| crystal | symmetry | functional | remark | result |
|---|---|---|---|---|
| Ti₁₆N₁₇ | P-1 | r2SCAN+rVV10 | - | total magnetic moment per formula unit 0.00 μB |
| Sr₂AsI₂ | C2/m | r2SCAN+rVV10 | - | net magnetic moment 0.00 μB/formula unit |
| Sr3Ru2O7 | I4/mmm | DFT (PBE) | - | total spin moment 3.99 μB per formula unit |
| CrNi₂Se₆ | C2/m | r2SCAN+rVV10 | - | total magnetic moment 2.62 μB per formula unit |
| TaNF₂ | P6₃/mmc | r2SCAN+rVV10 | - | net moment per formula unit 0.00 μB |
| L21 SnRh₂Mn | - | DFT (PBE) | other calculations of this phase find no net moment | total magnetic moment 4.78 μB/formula unit |
| CdCu₂SiS₄ | I-42m | HSE06 hybrid DFT | - | magnetic moment 0.00 μB per formula unit |
| Li7Mn2O6F3 | C2/m | r2SCAN+U | the magnetic order is undecided | total magnetization per formula unit 0.00 μ_B |
| CoMnRbAs₂ | I-4m2 | r2SCAN meta-GGA | - | total spin moment per formula unit 1.12 μB |
| rutile molybdenum(IV) oxide | P4₂/mnm | TM | - | total magnetization per formula unit 2.00 μ_B |
| MnO2 | P42nm | mBJ | - | magnetic moment per formula unit 0.00 μB |
| Y₂GeS | R-3m | r2SCAN meta-GGA | - | total moment μ_tot 0.00 μB per formula unit |